Crystal & Space group & System & Functional & Remark & Result & measured \\
\hline
Mg2NiAg & P4/mmm & - & rSCAN & - & formation energy -0.15 eV/atom & - \\
Ag$_2$MgSnSe$_4$ & I-4 & - & r²SCAN+rVV10 & - & rms displacement at 298 K (Se, c) 0.160 Å; rms displacement at 298 K (Se, perpendicular to c) 0.146 Å & - \\
PdAuZnAl & F-43m & - & DFT (r2SCAN) & - & interband ε2 (0.5 eV) 33; interband ε2 (0.75 eV) 7.5; interband ε2 (1 eV) 2.8; interband ε2 (1.25 eV) 1.4; interband ε2 (1.5 eV) 0.81; interband ε2 (2 eV) 0.39 & - \\
monolayer α-In2Se3 (octahedral In down) on NbN(100) & - & - & r²SCAN+rVV10 & the sheet didn't stay whole & unrelaxed work of separation 1.856 J/m²; spacing 2.666 Å; work function of the contact 3.207 eV; change of vacuum level on adding the sheet 0.864 eV & - \\
ordered KZr$_{0.5}$Ti$_{0.5}$O$_3$ & Cm & - & DFT (r2SCAN) & - & volume 13.4 Å³/atom & - \\
As$_2$P & C2/m & - & r²SCAN+rVV10 & - & bulk modulus 23 GPa & - \\
titanite-type CaGe$_2$O$_5$ & C2/c & -2% uniaxial strain along [010] & DFT (PBEsol) & - & static dielectric constant 12.1 & unstrained CaGe2O5 (phase not stated): static permittivity 10.9 (ceramic, at 10 GHz) \\
Cs$_2$Tl$_3$AgF$_{12}$ & R-3m & - & r²SCAN + spin-orbit coupling & - & valence spin splitting 0.00 meV; valence spin splitting coefficient α 0.00 eV Å; conduction spin splitting 0.00 meV; conduction spin splitting coefficient α 0.00 eV Å & - \\
BaRhAl$_6$ & P4/mmm & - & DFT (r2SCAN) & - & states at the Fermi level 0.36 per eV per atom & - \\
Ga$_7$N$_6$ & R3m & - & DFT (r2SCAN) & - & net magnetic moment 0.00 μB/atom & - \\
Hg3I2 & Fdd2 & - & r²SCAN+D4 & - & volume 37.7 Å³/atom & - \\
Ce$_2$Ir$_7$ & R-3m & - & DFT (r2SCAN) & - & bulk modulus 234 GPa & - \\
La$_2$MnCo$_{17}$Ge$_4$Si$_4$ & Fmmm & - & DFT (r2SCAN) & the magnetic order is undecided & net magnetic moment 0.81 μB/atom & - \\
VFeNiRu & Pmmm & - & DFT (r2SCAN) & - & nearest neighbours (Fe–Ni) 2.53 Å; nearest neighbours (V–Ru) 2.53 Å & - \\
Pm-3m Ti3AlN(100) on I4/mmm WSi2(001) & - & - & r²SCAN+rVV10 & - & work of separation 3.57 J/m²; shortest distance across 2.41 Å; contact potential -0.394 eV & - \\
Na$_3$Bi$_2$ScTe$_6$ & C2/m & - & r²SCAN+rVV10 & - & field gradient Vzz (Bi) -1.00 ×10²¹ V/m²; field gradient's asymmetry (Bi) 0.91; quadrupole coupling size (Bi) 10.2 MHz; highest NQR line (Bi) 1.58 MHz; field gradient Vzz (Sc) -0.089 ×10²¹ V/m²; field gradient's asymmetry (Sc) 0.66 & - \\
CsTlTcBr$_6$ & C2 & - & r²SCAN+rVV10 shifted to the HSE06 gap & - & calculated onset above band gap 0.01 eV; onset of direct absorption at 10 per μm 2.37 eV; direct absorption at 589 nm 0.00 per μm; efficiency of an ideal solar cell 0.5 μm thick by direct absorption 15.1 % & - \\
Na3US4 & Cmmm & - & DFT (r2SCAN) & - & nearest neighbours (U–S) 2.53 Å; nearest neighbours (Na–S) 2.80 Å & - \\
CsHo$_2$Ag$_3$Te$_5$ & Cmcm & - & r²SCAN+rVV10 & - & electron mass (along a) 0.23 m_e; electron mass (along c) 1.6 m_e; electron mass (along b) 2.3 m_e & - \\
Cu(NO3)2·6H2O & P-1 & - & hybrid DFT (HSE06) & - & calculated least direct gap 4.53 eV & - \\
NaCa2InCl8 & P2/m & - & DFT (r2SCAN) & - & r2SCAN gap without the coupling 3.91 eV & - \\
La$_4$RhPd$_3$ & Pmm2 & - & DFT (r2SCAN) & - & electrons per atom (filled shells, La 5d) 2.1; band centre from the Fermi level (filled shells, La 5d) -2.21 eV; electrons per atom (filled shells, La 4f) 0.2; band centre from the Fermi level (filled shells, La 4f) -2.21 eV; electrons per atom (filled shells, Rh 4d) 8.4; band centre from the Fermi level (filled shells, Rh 4d) -2.32 eV & - \\
ZnNi$_3$O$_4$ & P4/mmm & - & r²SCAN+U & - & net magnetic moment 0.00 μB/atom & - \\
Pnma BaCu2Se2(100) on Immm LiC(011) & - & - & r²SCAN+rVV10 & - & work of separation 1.17 J/m²; shortest distance across 1.87 Å; interface dipole 1.58 eV & - \\